Calculated properties

DFT-r2SCAN predicts that SnTa2O6 [C2/c] has an isochoric heat capacity (50 K) of 32.4 J/(mol K), an isochoric heat capacity (100 K) of 78.3 J/(mol K), an isochoric heat capacity (200 K) of 141.3 J/(mol K), an isochoric heat capacity (298 K) of 173.7 J/(mol K), an isochoric heat capacity (600 K) of 207.9 J/(mol K) and an isochoric heat capacity (1000 K) of 217.8 J/(mol K).

r2SCAN+U predicts that Li2MnF5 [C2/c] has an isochoric heat capacity (50 K) of 23.2 J/(mol K), an isochoric heat capacity (100 K) of 70.4 J/(mol K), an isochoric heat capacity (200 K) of 134.4 J/(mol K), an isochoric heat capacity (298 K) of 163.2 J/(mol K), an isochoric heat capacity (600 K) of 188.8 J/(mol K) and an isochoric heat capacity (1000 K) of 195.2 J/(mol K).

DFT-r2SCAN predicts that CdSb-type zinc monoantimonide (ZnSb) has an isochoric heat capacity (50 K) of 22.4 J/(mol K), an isochoric heat capacity (100 K) of 38.2 J/(mol K), an isochoric heat capacity (200 K) of 46.4 J/(mol K), an isochoric heat capacity (298 K) of 48.2 J/(mol K), an isochoric heat capacity (600 K) of 49.4 J/(mol K) and an isochoric heat capacity (1000 K) of 49.8 J/(mol K). Measurements on ZnSb (Pbca) find a heat capacity of 52.05 J/(mol K) (298 K).

DFT-r2SCAN gives MgRuO4 [P2/c] an isochoric heat capacity (50 K) of 9.6 J/(mol K), an isochoric heat capacity (100 K) of 36.0 J/(mol K), an isochoric heat capacity (200 K) of 83.4 J/(mol K), an isochoric heat capacity (298 K) of 109.8 J/(mol K), an isochoric heat capacity (600 K) of 136.8 J/(mol K) and an isochoric heat capacity (1000 K) of 144.6 J/(mol K).

DFT-r2SCAN gives MnPt [P4/mmm] an isochoric heat capacity (50 K) of 14.8 J/(mol K), an isochoric heat capacity (100 K) of 33.0 J/(mol K), an isochoric heat capacity (200 K) of 44.4 J/(mol K), an isochoric heat capacity (298 K) of 47.4 J/(mol K), an isochoric heat capacity (600 K) of 49.2 J/(mol K) and an isochoric heat capacity (1000 K) of 49.6 J/(mol K).

DFT-r2SCAN predicts that BaRhSbO6 [P312] has an isochoric heat capacity (50 K) of 36.0 J/(mol K), an isochoric heat capacity (100 K) of 76.5 J/(mol K), an isochoric heat capacity (200 K) of 135.9 J/(mol K), an isochoric heat capacity (298 K) of 171.0 J/(mol K), an isochoric heat capacity (600 K) of 207.9 J/(mol K) and an isochoric heat capacity (1000 K) of 218.7 J/(mol K).

DFT-r2SCAN predicts that CdBeSe2 [Pna21] has an isochoric heat capacity (50 K) of 30.0 J/(mol K), an isochoric heat capacity (100 K) of 56.4 J/(mol K), an isochoric heat capacity (200 K) of 79.6 J/(mol K), an isochoric heat capacity (298 K) of 88.8 J/(mol K), an isochoric heat capacity (600 K) of 96.8 J/(mol K) and an isochoric heat capacity (1000 K) of 98.8 J/(mol K).

r2SCAN+rVV10 gives MgZn4Te5 [P3m1] an isochoric heat capacity (50 K) of 103 J/(mol K), an isochoric heat capacity (100 K) of 180 J/(mol K), an isochoric heat capacity (200 K) of 227 J/(mol K), an isochoric heat capacity (298 K) of 239 J/(mol K), an isochoric heat capacity (600 K) of 247 J/(mol K) and an isochoric heat capacity (1000 K) of 248 J/(mol K).

DFT-r2SCAN predicts that BaSrNF [R3m] has an isochoric heat capacity (50 K) of 30.4 J/(mol K), an isochoric heat capacity (100 K) of 62.4 J/(mol K), an isochoric heat capacity (200 K) of 85.2 J/(mol K), an isochoric heat capacity (298 K) of 92.4 J/(mol K), an isochoric heat capacity (600 K) of 98.0 J/(mol K) and an isochoric heat capacity (1000 K) of 99.2 J/(mol K).

DFT-r2SCAN predicts that HfTiN2 [I41/amd] has an isochoric heat capacity (50 K) of 10.8 J/(mol K), an isochoric heat capacity (100 K) of 32.4 J/(mol K), an isochoric heat capacity (200 K) of 61.2 J/(mol K), an isochoric heat capacity (298 K) of 77.2 J/(mol K), an isochoric heat capacity (600 K) of 92.8 J/(mol K) and an isochoric heat capacity (1000 K) of 97.2 J/(mol K).

r2SCAN+U predicts that chromium oxytrifluoride (CrOF3) [P41] has an isochoric heat capacity (50 K) of 17.5 J/(mol K), an isochoric heat capacity (100 K) of 44.0 J/(mol K), an isochoric heat capacity (200 K) of 78.0 J/(mol K), an isochoric heat capacity (298 K) of 95.5 J/(mol K), an isochoric heat capacity (600 K) of 114.5 J/(mol K) and an isochoric heat capacity (1000 K) of 120.5 J/(mol K).

DFT-r2SCAN gives Zr2Ru3Sb2 [R3m] an isochoric heat capacity (50 K) of 38.5 J/(mol K), an isochoric heat capacity (100 K) of 107.8 J/(mol K), an isochoric heat capacity (200 K) of 153.3 J/(mol K), an isochoric heat capacity (298 K) of 164.5 J/(mol K), an isochoric heat capacity (600 K) of 172.2 J/(mol K) and an isochoric heat capacity (1000 K) of 173.6 J/(mol K).

r2SCAN+rVV10 gives Hg2CdSeS2 [Cmc21] an isochoric heat capacity (50 K) of 66.6 J/(mol K), an isochoric heat capacity (100 K) of 103.8 J/(mol K), an isochoric heat capacity (200 K) of 133.2 J/(mol K), an isochoric heat capacity (298 K) of 141.6 J/(mol K), an isochoric heat capacity (600 K) of 147.6 J/(mol K) and an isochoric heat capacity (1000 K) of 148.8 J/(mol K).

DFT-r2SCAN predicts that potassium lithium yttrium fluoride (KLiYF5) [P21/c] has an isochoric heat capacity (50 K) of 30.4 J/(mol K), an isochoric heat capacity (100 K) of 83.2 J/(mol K), an isochoric heat capacity (200 K) of 146.4 J/(mol K), an isochoric heat capacity (298 K) of 171.2 J/(mol K), an isochoric heat capacity (600 K) of 192.0 J/(mol K) and an isochoric heat capacity (1000 K) of 196.8 J/(mol K).

r2SCAN+rVV10 gives chalcopyrite lithium aluminum ditelluride (LiAlTe2) an isochoric heat capacity (50 K) of 34.0 J/(mol K), an isochoric heat capacity (100 K) of 56.0 J/(mol K), an isochoric heat capacity (200 K) of 81.6 J/(mol K), an isochoric heat capacity (298 K) of 90.4 J/(mol K), an isochoric heat capacity (600 K) of 97.2 J/(mol K) and an isochoric heat capacity (1000 K) of 98.8 J/(mol K).

r2SCAN+U predicts that MgVO3 [Pnma] has an isochoric heat capacity (50 K) of 8.0 J/(mol K), an isochoric heat capacity (100 K) of 30.5 J/(mol K), an isochoric heat capacity (200 K) of 71.0 J/(mol K), an isochoric heat capacity (298 K) of 93.0 J/(mol K), an isochoric heat capacity (600 K) of 115.0 J/(mol K) and an isochoric heat capacity (1000 K) of 121.0 J/(mol K).

DFT-r2SCAN predicts that RbLu(SO4)2 [P2/c] has an isochoric heat capacity (50 K) of 52 J/(mol K), an isochoric heat capacity (100 K) of 106 J/(mol K), an isochoric heat capacity (200 K) of 163 J/(mol K), an isochoric heat capacity (298 K) of 199 J/(mol K), an isochoric heat capacity (600 K) of 258 J/(mol K) and an isochoric heat capacity (1000 K) of 282 J/(mol K).

r2SCAN+rVV10 predicts that indium monoantimonide (InSb) has an isochoric heat capacity (50 K) of 23.0 J/(mol K), an isochoric heat capacity (100 K) of 38.4 J/(mol K), an isochoric heat capacity (200 K) of 46.4 J/(mol K), an isochoric heat capacity (298 K) of 48.2 J/(mol K), an isochoric heat capacity (600 K) of 49.4 J/(mol K) and an isochoric heat capacity (1000 K) of 49.8 J/(mol K). In experiments on InSb (F-43m), the heat capacity is 11.82 cal/(mol K) (298 K).

r2SCAN+rVV10 predicts that ZnTe [P63mc] has an isochoric heat capacity (50 K) of 20.6 J/(mol K), an isochoric heat capacity (100 K) of 36.8 J/(mol K), an isochoric heat capacity (200 K) of 46.0 J/(mol K), an isochoric heat capacity (298 K) of 48.0 J/(mol K), an isochoric heat capacity (600 K) of 49.4 J/(mol K) and an isochoric heat capacity (1000 K) of 49.8 J/(mol K). In the lab, ZnTe (F-43m) shows a heat capacity of 50.2 J/(mol K) (300 K).

DFT-r2SCAN gives delafossite LaCuO2 [R-3m] an isochoric heat capacity (50 K) of 23.6 J/(mol K), an isochoric heat capacity (100 K) of 47.2 J/(mol K), an isochoric heat capacity (200 K) of 72.4 J/(mol K), an isochoric heat capacity (298 K) of 84.0 J/(mol K), an isochoric heat capacity (600 K) of 94.8 J/(mol K) and an isochoric heat capacity (1000 K) of 98.0 J/(mol K).

r2SCAN+rVV10 predicts that Ag3SnCl8 [C222] has an isochoric heat capacity (50 K) of 121 J/(mol K), an isochoric heat capacity (100 K) of 209 J/(mol K), an isochoric heat capacity (200 K) of 269 J/(mol K), an isochoric heat capacity (298 K) of 284 J/(mol K), an isochoric heat capacity (600 K) of 295 J/(mol K) and an isochoric heat capacity (1000 K) of 298 J/(mol K).

r2SCAN+rVV10 predicts that HgZnSeS [R3m] has an isochoric heat capacity (50 K) of 38.8 J/(mol K), an isochoric heat capacity (100 K) of 66.0 J/(mol K), an isochoric heat capacity (200 K) of 88.0 J/(mol K), an isochoric heat capacity (298 K) of 94.0 J/(mol K), an isochoric heat capacity (600 K) of 98.4 J/(mol K) and an isochoric heat capacity (1000 K) of 99.2 J/(mol K).

DFT-r2SCAN predicts that Ti3Ni4Bi2Sb2 [I-42m] has an isochoric heat capacity (50 K) of 65 J/(mol K), an isochoric heat capacity (100 K) of 158 J/(mol K), an isochoric heat capacity (200 K) of 234 J/(mol K), an isochoric heat capacity (298 K) of 255 J/(mol K), an isochoric heat capacity (600 K) of 270 J/(mol K) and an isochoric heat capacity (1000 K) of 273 J/(mol K).

DFT-r2SCAN predicts that PdF3 [P321] has an isochoric heat capacity (50 K) of 18.8 J/(mol K), an isochoric heat capacity (100 K) of 45.2 J/(mol K), an isochoric heat capacity (200 K) of 74.4 J/(mol K), an isochoric heat capacity (298 K) of 86.0 J/(mol K), an isochoric heat capacity (600 K) of 96.0 J/(mol K) and an isochoric heat capacity (1000 K) of 98.4 J/(mol K).